DFT results

With r2SCAN meta-GGA, we obtain for Ag3ScLa4 in Pmmm a field gradient Vzz (Sc) of -2.64 ×10²¹ V/m², a field gradient's asymmetry (Sc) of 0.42, a quadrupole coupling size (Sc) of 14.1 MHz and a highest NQR line (Sc) of 2.96 MHz.
Calculations on ScY2GaN4 in Cmmm with r2SCAN meta-GGA yield a mean electron mass of 0.30 m_e.
Calculations on SnAg2MgTe4 in I-4 (-2.4% uniaxial deformation along [100]) with r2SCAN meta-GGA (remark: without LO-TO splitting) yield a top optical phonon of 249 cm-1.
Calculations on Pb replacing In (Pb(In)) in hexagonal yttrium indium oxide in P63cm (on 1 of 6 sublattice sites) with DFT-LDA (remark: doubtful) yield a net spin moment of the cell of 0.000 μB and a largest spin moment on one atom of 0.000 μB.
Calculations on Zn4Ag3Cu in P4/mmm with r2SCAN meta-GGA yield a reflectance (450 nm) of 56 %, a reflectance (550 nm) of 64 %, a reflectance (633 nm) of 79 % and a reflectance (650 nm) of 84 %.
Calculations on non-crystalline 77.3SiO2-22.7Ta2O5 (mol%) with r2SCAN meta-GGA (remark: a learned potential made the glass) yield a formation energy of -2.920 eV/atom.
Calculations on chalcopyrite cadmium silicon arsenide in I-42d with MPB, on r2SCAN+rVV10 with the gap of HSE06 yield a least pitch of two waveguides at 1550 nm of 1052 nm.
With r2SCAN shifted to the HSE06 gap, we obtain for ZnLa2O4 in C2/m a refractive index at 589 nm (at 40° from a) of 1.95, a refractive index at 589 nm (along b) of 1.97 and a refractive index at 589 nm (at 11° from c) of 1.98.
Calculations on ordered Cd0.5Zn0.5Se in R3m with r2SCAN+rVV10 and r2SCAN (remark: signs depend on the cell's orientation) yield a piezoelectric strain coefficient (d15) of -4.8 pC/N, a piezoelectric strain coefficient (d22) of -1.2 pC/N, a piezoelectric strain coefficient (d31) of -1.4 pC/N and a piezoelectric strain coefficient (d33) of 2.3 pC/N.
Calculations on HfRu2Si in Fm-3m (temperature: 300) with r2SCAN meta-GGA yield a lattice thermal conductivity in its best direction at 300 K by the Boltzmann equation in r2SCAN of 16.18 W/(m K), a mean lattice thermal conductivity with one isotope of each element at 300 K by the Boltzmann equation in r2SCAN of 18.13 W/(m K), a share of the heat-carrying phonons' scattering that is by four-phonon collisions at 300 K by the Boltzmann equation in r2SCAN of 4.0 %, a free path beyond which half of the heat is carried at 300 K by the Boltzmann equation in r2SCAN of 28.5 nm, a lattice thermal conductivity along a at 300 K by the Boltzmann equation in r2SCAN of 16.18 W/(m K) and a lattice thermal conductivity along b at 300 K by the Boltzmann equation in r2SCAN of 16.18 W/(m K).
With r2SCAN meta-GGA, we obtain for ordered Mg0.5Hg0.5S in R3m (T = 300 K) a lattice thermal conductivity (a) of 4.0 W/(m K), a lattice thermal conductivity (b) of 4.0 W/(m K) and a lattice thermal conductivity (c) of 1.5 W/(m K).
With r2SCAN + spin-orbit coupling, we obtain for V2NbAs3 in Pmc21 an orbital moments (spins along c, Nb) of -0.002 μB.
With HSE06 hybrid DFT, we obtain for GaZnCuTe3 in Cm a theoretical least direct gap of 1.20 eV and a theoretical band gap with spin-orbit coupling of 0.93 eV.
With r2SCAN meta-GGA, we obtain for SnNb3P6O24 in R3 a net spin moment (with spin-orbit coupling) of 0.99 μB per formula unit.
Calculations on Mg4Pd5Cu in P4/mmm with r2SCAN meta-GGA yield a mean Bader basin volume (Mg) of 5.4 Å³, a mean Bader basin volume (Pd) of 23.5 Å³ and a mean Bader basin volume (Cu) of 12.2 Å³.
With r2SCAN meta-GGA, we obtain for AlIn2Ba2 in C2/m a permittivity at 633 nm (ε1) of 3.4 and a permittivity at 633 nm (ε2) of 17.
Calculations on In4Au2Y3 in C2/m with r2SCAN meta-GGA yield a reflectance (450 nm) of 49 %, a reflectance (550 nm) of 51 %, a reflectance (633 nm) of 52 % and a reflectance (650 nm) of 53 %.
With r2SCAN meta-GGA, we obtain for Au2Al2Sn in P63/mmc a colour CIELAB (L*) of 85, a colour CIELAB (a*) of 1, a colour CIELAB (b*) of -5 and a colour CIELAB (C*) of 5.
With r2SCAN with HSE06 band edges, we obtain for Li replacing Sr (Li(Sr)) in TaScSr2O6 in P21/c a transition level above valence band (0/-1) of 0.83 eV and a transition level below conduction band (0/-1) of 4.27 eV.
Calculations on monoclinic lanthanum disulfide (T = 300 K) with r2SCAN meta-GGA yield a cubic forces at classical thermal displacements percent of harmonic of 17, a four phonon percent of heat carrying phonons scattering of 5 and a tunnelling percent of conductivity of 5.
With r2SCAN+rVV10, we obtain for ThPo2 in P-3m1 (temperature: 300) a lattice thermal conductivity along c at 300 K by the Boltzmann equation in r2SCAN of 1.06 W/(m K).
Calculations on C6H7BrO3 in P1 with rVV10 (remark: without LO-TO splitting) yield a top optical phonon of 3111 cm-1.
Calculations on Hf7ZrO16 in P-1 with r2SCAN meta-GGA yield a shear modulus of 101.8 GPa and a Young's modulus of 262 GPa.
With r2SCAN meta-GGA, we obtain for NiCo2 in Pnma a volume of 11 Å³/atom.